B4CuEr2O10 [P21/c] by r²SCAN => dNN(B–O) 1.41 Å, dNN(Cu–O) 1.93 Å, dNN(Er–O) 2.19 Å
C13H10BrNO [P-1] by r²SCAN+rVV10 => dNN(H–N) 1.02 Å, dNN(C–H) 1.08 Å, dNN(C–O) 1.23 Å, smallest carbon–carbon separation d_min 1.39 Å, dNN(C–Br) 1.90 Å
BeCSiTh2 [P21/m] by r²SCAN => dNN(Be–C) 1.73 Å, dNN(Be–Si) 2.30 Å, dNN(Th–C) 2.44 Å
FeNi5Rh4 [C2/m] by r²SCAN => dNN(Ni–Rh) 2.51 Å, smallest nickel–nickel separation d_min 2.55 Å, dNN(Fe–Rh) 2.57 Å
ClGdMoO4 [C2/m] by r²SCAN => dNN(Mo–O) 1.74 Å, dNN(Gd–O) 2.33 Å, dNN(Gd–Cl) 2.74 Å
Ca3Pt2Si4 [C2/m] by r²SCAN => dNN(Pt–Si) 2.32 Å, dNN(Ca–Si) 3.17 Å
Cu2SbY5 [I4/mcm] by r²SCAN => smallest copper–copper separation d_min 2.90 Å, dNN(Y–Cu) 2.91 Å, dNN(Y–Sb) 3.24 Å
Mg2In6Sn [C2/m] by r²SCAN => dNN(Mg–Sn) 3.01 Å, dNN(In–Sn) 3.10 Å, dNN(Mg–In) 3.11 Å